rhombohedral Kr (R-3m, #166) by HSE06+D3 (remark: doubtful: two programs disagree under rVV10) -> unit cell volume (hexagonal axes, 9 atoms) 501.8 Å³, volume per atom 55.75 Å³
tetragonal LaGa3Al4 (P4/mmm, #123) by HSE06 -> unit cell volume (8 atoms) 160.5 Å³, volume per atom 20.06 Å³
Bi2GaTe3Cl3 (P31m) by r2SCAN+rVV10 -> unit cell volume 281.0 Å³, number of atoms in the cell 9
Ba3SiO (Imma) by MACE-MPA-0 (machine-learned potential) -> unit cell volume 624.9 Å³, number of atoms in the cell 20
orthorhombic LuYAl2O6 (Imm2, #44) by MACE-MPA-0+D3(BJ) (machine-learned potential) -> unit cell volume (Z = 2) 200.3 Å³
beta-Ge3N4 (P63/m) by PET-MAD-S 1.6 (machine-learned potential) -> unit cell volume 172.3 Å³, number of atoms in the cell 14, volume per atom 12.31 Å³
cubic KSrHfNbO6 (F-43m, #216) by WC -> unit cell volume (Z = 4) 528.7 Å³
beta-Ni2P2O7 by r2SCAN+U -> unit cell volume 231.4 Å³, number of formula units Z 2
CaF2-type CoSi2 by GFN1-xTB (tight binding) -> unit cell volume 164.1 Å³, number of formula units Z 4
orthorhombic HClO (P2_12_12_1, #19) by rev-vdW-DF2 -> unit cell volume 221.3 Å³, number of atoms in the cell 12
fcc Au by LDA -> unit cell volume 66.14 Å³, number of atoms in the cell 4, volume per atom 16.53 Å³
trigonal RhPt3Sb4 (P-3m1, #164) by r2SCAN -> unit cell volume 163.2 Å³, number of atoms in the cell 8
trigonal Ga5AlP6 (P3m1, #156) by GFN1-xTB (tight binding) -> unit cell volume (Z = 1) 267.8 Å³, volume per atom 22.32 Å³
trigonal TlPb2 (P-3m1, #164) by PBEsol -> unit cell volume 88.71 Å³, number of formula units Z 1
tetragonal HgF2 (P-42_1m, #113) by r2SCAN+D4 -> unit cell volume (12 atoms) 168.0 Å³, volume per atom 14.00 Å³
rhombohedral BaMg(CO3)2 (R-3c, #167) by r2SCAN -> unit cell volume (hexagonal axes, 60 atoms) 732.6 Å³, volume per atom 12.21 Å³
triclinic C20H10N2 (P-1, #2) by HSE06+D3 -> unit cell volume (Z = 2) 657.8 Å³
rhombohedral VCr2AlO6 (R3, #146) by PET-OMat-S (machine-learned potential) (remark: not the ground state) -> unit cell volume (hexagonal axes, Z = 3) 300.8 Å³
A-type La2O3 by r2SCAN+rVV10 -> unit cell volume 81.20 Å³, number of atoms in the cell 5
TiPdGe (Pnma) by OFR2 -> unit cell volume (Z = 4) 183.1 Å³
CsCl-type ScCu by PBEsol -> unit cell volume (2 atoms) 33.05 Å³
cubic NbNi2 (Fd-3m, #227) by LDA -> unit cell volume 293.2 Å³, number of formula units Z 8
tetragonal Sc4GaS3 (I4/mmm, #139) by r2SCAN -> unit cell volume 297.0 Å³, number of atoms in the cell 16
orthorhombic SrCrBO4 (Ccc2, #37) by PBE+U -> unit cell volume (Z = 8) 883.1 Å³